[r2SCAN+rVV10] tetragonal RbBF4 (I41/amd): conventional cell volume = 343.2 Å³, number of formula units Z = 4
[LC-ωPBE] monoclinic Li2BaI4 (C2/m): volume of the unit cell (Z = 2) = 588.9 Å³
[PBEsol] Zn2SnTe3Se (Cm): cell volume (Z = 2) = 412.2 Å³
[BEEF-vdW] trigonal Sn4S5Te3 (P3m1) (remark: doubtful: it relaxed to a cell whose proportions differ from the given one's by over 8%): unit cell volume (12 atoms) = 347.8 Å³
[r2SCAN+rVV10] monoclinic Ga2SnGeSb2Te8 (Pm): cell volume V = 420.7 Å³, number of formula units Z = 1
[SCAN] zincblende MnN (F-43m): unit cell volume (Z = 4) = 75.44 Å³
[r2SCAN] orthorhombic TiMnIrNi (Pmmm) (remark: not the ground state): cell volume (Z = 1) = 53.93 Å³
[PBE] trigonal AgIr3Ni2 (P3m1): conventional cell volume (6 atoms) = 83.97 Å³
[r2SCAN] monoclinic Rb3Cr3SeS5 (Cm): cell volume V (24 atoms) = 532.2 Å³
[r2SCAN] PtGa2O5 (C2/m): unit cell volume = 390.1 Å³, number of atoms in the cell = 32
[PBEsol] BaSrZnGa (R3m): unit cell volume (hexagonal axes) = 422.9 Å³, number of atoms in the cell = 12, volume per atom = 35.24 Å³
[HSE06] Fe2P-type Pd2Ge: cell volume V = 134.2 Å³, number of formula units Z = 3
[PBEsol] rhombohedral Ga2NAs (R3m): unit cell volume (hexagonal axes) = 200.3 Å³, number of formula units Z = 3
[r2SCAN] YTaN2 (Pnma): cell volume V (16 atoms) = 200.6 Å³
[r2SCAN] ScF3 (P6/mmm): unit cell volume (Z = 3) = 214.2 Å³
[PBEsol+D3] AlGaAs2 (Cm): unit cell volume = 366.0 Å³, number of formula units Z = 4, volume per atom = 22.87 Å³
[PBEsol] trigonal Nb4Mo3Ni2 (P-3m1): conventional cell volume = 138.1 Å³, number of atoms in the cell = 9
[HSE06] Ca3Hf2ZrO9 (Cmmm): cell volume = 411.8 Å³, number of formula units Z = 2
[PBEsol] monoclinic SnHfSiO6 (P2): unit cell volume = 179.9 Å³, number of formula units Z = 1
[HSE06] YZnAsO (R-3m): unit cell volume (hexagonal axes) = 419.5 Å³, number of formula units Z = 6
[PBEsol] AuAsO2 (R-3m): conventional cell volume (hexagonal axes) = 170.0 Å³, number of formula units Z = 3
[r2SCAN] orthorhombic ZrSn2O6 (Pmn21): volume of the unit cell = 444.6 Å³, number of atoms in the cell = 36
[PET-OMat-S (machine-learned potential)] hexagonal CuCoGe (P-62m): unit cell volume = 114.8 Å³, number of atoms in the cell = 9, volume per atom = 12.76 Å³
[PET-OMat-S (machine-learned potential)] tetragonal TiO2 (P42/nmc): volume of the conventional unit cell = 61.01 Å³, number of formula units Z = 2, volume per atom = 10.17 Å³